formula & space group & functional & result \\
\hline
WTaB2 & Amm2, #38 & r²SCAN & volume of the unit cell 86.08 Å³; number of atoms in the cell 8 \\
ordered Mg0.4Hg0.6S0.2Se0.8 & R3m, #160 & BEEF-vdW & volume of the unit cell (hexagonal axes) 871.2 Å³; number of atoms in the cell 30 \\
Te4O9 & R-3, #148 & HSE06+D3 & volume of the unit cell (hexagonal axes) 1072 Å³; number of formula units Z 6 \\
tetragonal PbO & - & rev-vdW-DF2 & volume of the unit cell 81.95 Å³; number of atoms in the cell 4 \\